r²SCAN run on Ti4Ni3Ir (R-3m) finished: net magnetic moment μ = 0.00 μB/atom